Calculated properties

DFT (r2SCAN) run on YPt4In4 (P63/mmc) finished: enthalpy of formation = -0.8 eV atom⁻¹
DFT (r2SCAN) run on As1 Au1 Se1 (#1) finished: enthalpy of formation = 0.0 eV atom⁻¹
DFT (r2SCAN) run on bismuth gallium niobium oxide (Bi6GaNb3O18) (#1) finished: enthalpy of formation = -2.0 eV atom⁻¹
HSE06+D3 run on cadmium chloride (CdCl2) (#164) finished: enthalpy of formation = -1.3 eV atom⁻¹ [expt.: CdCl2 (R-3m): formation enthalpy = -391.5 kJ/mol (298 K)]